When Tl$_3$(SO$_4$)F (#215) is calculated with r2SCAN, the energy above hull is 34 meV/atom, the cohesive energy is 3.84 eV/atom, the density is 6.95 g/cm³ and the formation energy with spin-orbit coupling is -1.393 eV/atom.